At the r²SCAN level, copper dissolved at low concentration in intermetallic Y5Sn3 [P63/mcm, no. 193] (remark: it replaces Sn) shows a heat of solution at saturation of 0.62 eV and a change of volume of -7.5 Å³ per solute atom.
According to r²SCAN, Y2Ti4Cu3N3 (yttrium titanium copper nitride) [C2/c, no. 15] has a mean Bader charge (Y) of 1.66 e, a mean Bader charge (Ti) of 1.44 e, a mean Bader charge (Cu) of -1.14 e and a mean Bader charge (N) of -1.89 e.
At the r²SCAN+rVV10 level, amorphous (In2O3)0.379(GeO2)0.29(SnO2)0.193(WO3)0.138 (remark: a learned potential made the glass) shows a Cahill-Pohl minimum thermal conductivity at 300 K of 0.84 W/(m K), a Cahill-Pohl minimum thermal conductivity at high temperature of 0.92 W/(m K), a longitudinal speed of sound of 4.62 km/s and a transverse speed of sound of 2.35 km/s.
According to LDA, a 2D form of bismuth oxide iodide (isotropic in-plane strain of +2.25%) has an electron effective mass of 0.17 electron masses.
At the r²SCAN level, intermetallic MnFe3Pt12 [P4/mmm, no. 123] (remark: metallic, and in good metals electrons carry most of the heat) shows a bulk over shear modulus of 2.63, a longitudinal sound speed of 4.50 km/s, a transverse sound speed of 2.26 km/s, a mean sound speed of 2.54 km/s, a Debye temperature of 308 K and a minimum lattice thermal conductivity of 0.84 W/(m K).
According to r²SCAN, monoclinic wolframite scandium niobate (temp. 300 K) has a cubic forces at classical thermal displacements percent of harmonic of 15, a four phonon percent of heat carrying phonons scattering of 4 and a tunnelling percent of conductivity of 6.
According to r²SCAN+rVV10 shifted to the HSE06 gap, RbGdTeS [R3m, no. 160] has a refractive index at 589 nm (across c) of 2.75 and a refractive index at 589 nm (along c) of 2.46.
According to r²SCAN, BaZnAlF7 (barium zinc aluminum fluoride) [P21/c, no. 14] has an electron effective mass of 0.59 electron masses.
At the r²SCAN+rVV10 level, zirconium triselenide [P21/m, no. 11] (temp. 600 K) shows a cubic forces at classical thermal displacements percent of harmonic of 25, a four phonon percent of heat carrying phonons scattering of 18 and a tunnelling percent of conductivity of 6.
At the r²SCAN+U level, RaMnOsO6 (radium manganese osmium oxide) [C2, no. 5] shows an energy above hull of 0.0 meV/atom, a density of 7.00 g/cm³ and a formation energy with spin-orbit coupling of -1.936 eV/atom.
According to r²SCAN, Hf3C2P [P63/mmc, no. 194] has a volume of 14 Å³ per atom.
At the r²SCAN level, HfZrAs2S2 [Imm2, no. 44] shows an electrons per atom (filled shells, S 3p) of 4.6 and a band centre from the Fermi level (filled shells, S 3p) of -3.59 eV.